| formula | space group | case | theory | result |
|---|---|---|---|---|
| Hf$_{2}$Pd$_{3}$Ag | P4mm, No. 99 | - | LAK | DOS near E$_{F}$ (about ±0.2 eV) 0.337 states/eV per atom |
| Hf$_{2}$Zr$_{7}$ | P$\bar{6}$2m, No. 189 | - | WC | DOS near E$_{F}$ (about ±0.2 eV) 1.151 states/eV per atom |
| Zr$_{4}$RuRh(101) surface | P4/mmm, No. 123 | 15.6 Å thick | r2SCAN+SOC | DOS near E$_{F}$ (about ±0.2 eV) 0.821 states/eV per atom |
| WAg | Pm-3m | at 3 GPa | PBEsol+SOC | DOS near E$_{F}$ (about ±0.2 eV) 1.203 states/eV per atom; average electron speed at the Fermi level 3.502 10⁵ m/s |
| PdCu$_{4}$Ag | F$\bar{4}$3m, No. 216 | - | TPSS | DOS near E$_{F}$ (about ±0.2 eV) 0.399 states/eV per atom |
| Mg$_{3}$Y$_{3}$Ir$_{2}$Au(10$\bar{1}$0) surface | P$\bar{6}$2m, No. 189 | 12.7 Å thick | optB88-vdW | DOS near E$_{F}$ (about ±0.2 eV) 0.630 states/eV per atom |
| TaCu2 | Fd-3m | +1.6% biaxial strain in the (110) plane, other dimensions held | DFT (r2SCAN) | DOS near E$_{F}$ (about ±0.2 eV) 1.816 states/eV per atom; average in-plane stress (σ$_{xx}$ + σ$_{yy}$)/2 (tensile > 0) 6.094 GPa |
| ZrNbVW | F$\bar{4}$3m, No. 216 | lattice fixed to that of TiNbVW | hybrid DFT (HSE06) | DOS near E$_{F}$ (about ±0.2 eV) 1.025 states/eV per atom; average electron speed at the Fermi level 5.411 10⁵ m/s |